Ce3Fe2O9 [P4/mmm] | DFT-r2SCAN | site magnetic moment (max.): 3.47 μB | J_s: 0.00 T | energy of the lowest non-ferromagnetic order relative to the ferromagnetic state: -409 meV per magnetic atom
Ba2TaO3N [Cmc2_1] | DFT-r2SCAN | ε_elec from r2SCAN: 5.23